Calculations on the (101) surface plane of monoclinic ZrSeS₂ (P2₁/m, no. 11) (outermost layer S, subsurface ZrS, Se and S) with r2SCAN+rVV10 yield a specific surface energy of 0.4 J/m2.
With r2SCAN, we obtain for monoclinic CuAu₈Zn₂ (C2/m, no. 12) a DOS at the Fermi level (SOC included) of 0.27 per eV per atom.
Calculations on orthorhombic SrAu₂In₄ (Cmmm, no. 65) with r2SCAN yield an ε2 at 0.5 eV excluding the intraband (Drude) term of 54, an ε2 at 0.75 eV excluding the intraband (Drude) term of 52, an ε2 at 1 eV excluding the intraband (Drude) term of 57, an ε2 at 1.25 eV excluding the intraband (Drude) term of 55, an ε2 at 1.5 eV excluding the intraband (Drude) term of 39 and an ε2 at 2 eV excluding the intraband (Drude) term of 23.
With r2SCAN, we obtain for BiHfTaO6 (P-31c) a formation energy relative to the convex hull of 70 meV atom⁻¹, a cohesion energy of 6.55 eV atom⁻¹, a volumetric mass density of 8.93 g/cm³ and a formation energy E_f calculated with spin–orbit coupling (SOC) of -2.751 eV atom⁻¹.
With r2SCAN+U+rVV10 shifted to the HSE06 gap, we obtain for trigonal Cr₃SCl₇ (P3m1, no. 156) a no(589 nm) of 2.25 and a refractive index n in the crystallographic c direction at λ = 589 nm of 2.10.
Calculations on a Sb-for-Ge substitution in beta-GeSe₂ (P2₁/c, no. 14) (site 4e at 0.16 0.5 0.3, in the growth that favours it most) with r2SCAN+rVV10 with HSE06 band edges yield a formation energy (EF = Eg/2) of 0.95 eV.
With r2SCAN with spin–orbit coupling, we obtain for monoclinic C₁₂H₆N₄O₂Zn (Pc, no. 7) a magnitude of the valence-band spin splitting of 0.00 meV and a conduction band spin-splitting energy of 0.00 meV.
Calculations on the (10-11) surface of CeCo3B2 (P6/mmm) with RPBE yield an adsorption energy of intact N₂ (RPBE) of -0.96 eV.
With r2SCAN+rVV10, we obtain for trigonal Sr₂YSe₃ (P3̄m1, no. 164) (remark: metallic, and in good metals electrons carry most of the heat) a bulk modulus divided by modulus of rigidity of 1.57, a longitudinal wave velocity of 4.64 km s⁻¹, a shear sound velocity of 2.73 km s⁻¹, a vm of 3.02 km s⁻¹, a Debye temperature of 298 K and a minimal lattice thermal conductivity (k_min) of 0.62 W/m·K.
With r2SCAN, we obtain for Y2Hf4Al3N3 (C2/c) a PDOS(EF) of yttrium 4d orbitals per eV per atom of Y of 0.63, a PDOS(EF) of hafnium 5d orbitals per eV per atom of Hf of 0.53, a PDOS(EF) of aluminum 3p orbitals per eV per atom of Al of 0.15 and a PDOS(EF) of nitrogen 2p orbitals per eV per atom of N of 0.069.
Calculations on LaPd4Al8 (I4/mmm) with r2SCAN yield a La 5d orbital occupancy per atom of 2.5, a lanthanum 5d band centre (filled states only, Fermi level at zero) of -2.64 eV, a La 4f orbital occupancy per atom of 0.2, a lanthanum 4f band centre (filled states only, Fermi level at zero) of -2.24 eV, a Pd 4d orbital occupancy per atom of 9.3 and a palladium 4d band centre (filled states only, Fermi level at zero) of -4.13 eV.
Calculations on monoclinic MgZn₂TeO₆ (C2/c, no. 15) with r2SCAN yield a formation energy relative to the convex hull of 0.0 meV atom⁻¹, a cohesion energy of 4.17 eV atom⁻¹, a volumetric mass density of 5.52 g/cm³ and a formation energy E_f calculated with spin–orbit coupling (SOC) of -1.763 eV atom⁻¹.
With band alignment in G0W0 (on r2SCAN's bands), we obtain for the (100) surface plane of orthorhombic Na₂AgSb (Cmcm, no. 63) (remark: about 0.6 eV more on a face of like energy) a surface IP (G0W0) of 3.41 eV, a surface G0W0 electron affinity of 2.18 eV, a G0W0 hole injection barrier from InP at the lowest-energy surface of -2.57 eV and a G0W0 barrier min(Φe, Φh) for injection from InP of -2.57 eV.
Calculations on orthorhombic MgTeO₃ (Pnma, no. 62) with r2SCAN yield a calculated minimum direct band gap of 3.88 eV and a calculated band gap with SOC of 3.81 eV.
Calculations on paracelsian (BaAl₂Si₂O₈) with r2SCAN yield a mean phonon frequency ⟨ω⟩ for Ba atoms of 93 cm-1, a mean phonon frequency ⟨ω⟩ for Al atoms of 491 cm-1, a mean phonon frequency ⟨ω⟩ for Si atoms of 600 cm-1 and a mean phonon frequency ⟨ω⟩ for O atoms of 509 cm-1.
Calculations on orthorhombic Ca₃Ga₂P₄ (Pnnm, no. 58) with r2SCAN yield a calculated VBM–CBM gap of 0.9 eV.
With r2SCAN+U+rVV10, we obtain for Ni(UO2)2(AsO4)2·12H2O (P-1) an O 2p orbital occupancy per atom of 4.9 and a mean energy of the filled oxygen 2p states measured from the valence band edge of -3.13 eV.
Calculations on CaCuGa (C2/m) with r2SCAN yield an ε2 at 3 eV excluding the intraband (Drude) term of 9.0 and an ε2 at 5 eV excluding the intraband (Drude) term of 5.4.
Calculations on Pn3̄m Cu₂O(110) on top of C2/m BiSe₂(100) with r2SCAN+rVV10 with HSE06 band edges yield a valence-band offset (Cu₂O minus BiSe₂) of 0.223 eV and a conduction-band offset (Cu₂O minus BiSe₂) of 1.23 eV.
Calculations on rhombohedral BaRh₂Sn (R3̄m, no. 166) (-1.5% uniaxial strain along [0001]) with r2SCAN yield a wavenumber of the lowest-lying optical phonon at the Brillouin zone centre (negative if imaginary) of 57.53 cm-1.
Calculations on monoclinic Sr₆Co₅O₁₅ (C2, no. 5) (at 600 K) with r2SCAN+U yield a phonon frequency below which 50% of the heat is carried for a grain size of 100 nm of 81 cm-1 and a phonon frequency below which 90% of the heat is carried for a grain size of 100 nm of 357 cm-1.
With r2SCAN, we obtain for orthorhombic EuZnGeS₄ (Fddd, no. 70) a cohesive energy E_coh of 3.89 eV atom⁻¹.
Calculations on orthorhombic CaO₂ (Immm, no. 71) with r2SCAN yield an average self-force constant of Ca of 139 N/m and an average self-force constant of O of 192 N/m.
With r2SCAN+rVV10, we obtain for tetragonal PuOI (P4/nmm, no. 129) an I quadrupolar coupling magnitude of 70.4 MHz and a highest I NQR frequency of 20.4 MHz.
Calculations on alunite (KAl₃(SO₄)₂(OH)₆) with r2SCAN yield an optical dielectric constant of 2.51, an ε_ionic of 3.07, a refr. index of 1.58, a linear birefringence of 0.023, a sub-gap reflectivity R of 0.051 and an αel of 19.5 Å³ per formula unit. Experiment gives KAl3(SO4)2(OH)6 (R-3m) a size of the birefringence of 0.02 (alunite, single crystal, at 589 nm).
With r2SCAN, we obtain for hexagonal Ir₂Si₃ (P6₃/mmc, no. 194) a plasma frequency ωp of 5.86 eV, an rms Fermi velocity ⟨v_F²⟩^(1/2) of 8.25 ×10⁵ m/s, a ρ0 × λ of 12.3 ×10⁻¹⁶ Ω m², an ωp,min of 4.34 eV, a maximum plasma frequency of 6.48 eV and a ρλ product along the best axis of 10.2 ×10⁻¹⁶ Ω m².
With r2SCAN with spin–orbit coupling, we obtain for trigonal YCu₂InO₄ (P3̄m1, no. 164) (remark: The undoped crystal's own electrons and holes change the coefficient by 10 μV/K or more up to 10¹⁸ per cm³ at 600 K and up to 10¹⁹ at 900 K, and the second set's often at heavier doping and lower temperature too. Those values, of which some even have their sign reversed, hang on the gap, and on giving electrons and holes the same relaxation time. r2SCAN usually makes a gap too narrow. HSE06 gives these bands a gap of 1.89 eV) an undoped thermopower at 600 K with ∇T along a of -472 uV/K, an undoped thermopower at 900 K with ∇T along a of -311 uV/K, a c-axis Seebeck coefficient αc (undoped, T = 600 K) of -614 uV/K and a c-axis Seebeck coefficient αc (undoped, T = 900 K) of -369 uV/K.
Calculations on monoclinic KVO₃ (P2₁/m, no. 11) with r2SCAN shifted to the HSE06 gap yield a threshold energy for direct absorption of 1 per micrometer of 4.26 eV, a calculated onset energy in excess of the band gap Eg of 0.17 eV, a threshold energy for direct absorption of 10 per micrometer of 4.47 eV, an optical absorption coefficient for vertical transitions at a wavelength of 589 nm of 0.00 per μm and a photovoltaic efficiency limit of a 0.5 μm film from direct optical transitions of 0.0 %.
With r2SCAN, we obtain for tetragonal Zr₂Al (I4/mcm, no. 140) (+1.5% uniaxial strain along [100]) a wavenumber of the lowest-lying optical phonon at the Brillouin zone centre (negative if imaginary) of 96.24 cm-1.
With r2SCAN, we obtain for Mn2GaGe (I4mm) a Mn 3d orbital occupancy per atom of 5.7, a manganese 3d band centre (filled states only, Fermi level at zero) of -3.11 eV, a Ga 4s orbital occupancy per atom of 1.2, a gallium 4s band centre (filled states only, Fermi level at zero) of -6.72 eV, a Ga 4p orbital occupancy per atom of 2.3 and a gallium 4p band centre (filled states only, Fermi level at zero) of -3.64 eV.
Calculations on monoclinic Zn₂Ga₃ (C2/m, no. 12) with r2SCAN yield a first-neighbor distance r(Ga–Ga) of 2.65 Å and a first-neighbor distance r(Zn–Zn) of 2.65 Å.
With HSEsol, we obtain for monoclinic Sc₄SiTe₃ (P2/c, no. 13) a density of states within about 0.4 eV of the Fermi energy of 0.355 states/eV per atom.